Calculated properties

IO7Sr3 (space group Cm)
functional: HSE
theoretical least direct gap: 2.93 eV
theoretical band gap with spin-orbit coupling: 2.90 eV

CrS3Sc (space group P6322)
functional: r²SCAN
formation energy: -1.6 eV/atom

F-43m BeTe(100) on F-43m CuBr(100), fit 2
functional: r2SCAN+rVV10
remark: not checked against measurements
valence offset (film less substrate): -0.51 eV
conduction offset (film less substrate): 0.65 eV

hexagonal yttrium hydroxide (space group P63/m), oxygen vacancy (V_O)
functional: DD-RSH-CAM
remark: further charges may be stable
transition level above valence band (+2/0): 4.47 eV
transition level below conduction band (+2/0): 3.13 eV

BaSnGe3O9 (space group P-6c2)
functional: HSE
theoretical band gap: 4.9 eV

ordered Rb0.5Li0.5Br (space group Cmcm), electron carriers
functional: r2SCAN + SOC
Seebeck coefficient at 900 K (doping 1e+18 per cm³): -514 μV/K
Seebeck coefficient at 900 K (doping 1e+19 per cm³): -318 μV/K
Seebeck coefficient at 900 K (doping 1e+20 per cm³): -140 μV/K

Fe2MnNb3 (space group P4/mmm)
functional: AM05
remark: doubtful: it includes the strain energy of another functional's geometry
formation energy: -0.1 eV/atom

NiO5PbSr2 (space group Cmc21)
functional: HSE
sizes of the largest moments within atomic spheres (Ni): 1.64 μB

strontium metaniobate (space group P-31m)
functional: GGA-PBEsol
static dielectric constant: 24
lab value: SrNb2O6 (P21/c): static permittivity = 20.1 (ceramic, at 6.5 GHz)

PdScSe3Y (space group Cmcm)
functional: r2SCAN + SOC
valence spin splitting: 0.00 meV
valence spin splitting coefficient α: 0.00 eV Å
conduction spin splitting: 0.00 meV
conduction spin splitting coefficient α: 0.00 eV Å

Li2Ni2PdO6 (space group C2/m)
functional: r2SCAN+U
energy above hull: 39 meV/atom
density: 5.20 g/cm³

amorphous Si71C23O6 at 2.424 g/cm³
functional: r2SCAN+rVV10
remark: a learned potential made the glass
pressure: -4.1 GPa

Os(0001) on top of HfO2(100) (polar orthorhombic hafnia structure)
functional: r2SCAN+rVV10
remark: this method failed a lab check: a work of adhesion's change between two substrates
work of separation: 1.71 J/m²
work of adhesion (at most twice the metal's surface energy): 1.71 J/m²
contact angle: 122 degrees

Y4NiIn (space group F-43m)
functional: r²SCAN
volume: 26 Å³/atom

C12H14N2O4Zn (space group P-1)
functional: r2SCAN + SOC
valence spin splitting: 0.00 meV
valence spin splitting coefficient α: 0.00 eV Å
conduction spin splitting: 0.00 meV
conduction spin splitting coefficient α: 0.00 eV Å

HfNiZn11 (space group C2/m)
functional: r²SCAN
field gradient Vzz (Hf): -6.37 ×10²¹ V/m²
field gradient's asymmetry (Hf): 0.25
quadrupole coupling size (Hf): 519 MHz
highest NQR line (Hf): 111 MHz
field gradient Vzz (Ni): 1.33 ×10²¹ V/m²
field gradient's asymmetry (Ni): 0.33

AgF6HgNi (space group C2/c)
functional: r2SCAN+U shifted to the HSE06 gap
theoretical onset above band gap: 0.09 eV
onset of direct absorption at 10 per μm: 2.65 eV
direct absorption at 589 nm: 0.00 per μm
efficiency of an ideal solar cell 0.5 μm thick by direct absorption: 14.7 %

Cu2Sn3 (space group P63/mmc), (0001) surface plane, 12.6 Å film
functional: r2SCAN+rVV10
density of states within about 0.2 eV of the Fermi level: 0.473 states/eV per atom

interface between RhTi and ZrO2
functional: r2SCAN with HSE06 band edges
remark: a learned potential made the glass; doubtful
hole barrier: 3.89 eV

monocalcium aluminate (space group P21/m)
functional: AM05
remark: doubtful: it includes the strain energy of another functional's geometry
formation energy: -3.1 eV/atom
lab value: CaAl2O4 (P21/c): formation enthalpy = -2326.3 kJ/mol, or -3.4444 eV/atom (298.15 K)

3R-tungsten diselenide, electron carriers
functional: HSE06 + SOC
Seebeck coefficient at 300 K (doping 1e+18 per cm³): -488 μV/K
Seebeck coefficient at 300 K (doping 1e+19 per cm³): -293 μV/K
Seebeck coefficient at 300 K (doping 1e+20 per cm³): -122 μV/K
Seebeck coefficient at 300 K (doping 1e+21 per cm³): -67 μV/K

Ni5Si3 (space group C2/c)
functional: r²SCAN
reflectance (450 nm): 39 %
reflectance (550 nm): 52 %
reflectance (633 nm): 57 %
reflectance (650 nm): 58 %

PdInBi (space group Cmcm)
functional: r2SCAN+rVV10
field gradient Vzz (Pd): 3.25 ×10²¹ V/m²
field gradient's asymmetry (Pd): 0.24
quadrupole coupling size (Pd): 51.8 MHz
highest NQR line (Pd): 15.4 MHz
field gradient Vzz (In): -5.87 ×10²¹ V/m²
field gradient's asymmetry (In): 0.88

Ba2F2GeS3 (space group Pnma), at 600 K
functional: r²SCAN
lattice thermal conductivity (a): 1.8 W/(m K)
lattice thermal conductivity (b): 1.3 W/(m K)
lattice thermal conductivity (c): 1.2 W/(m K)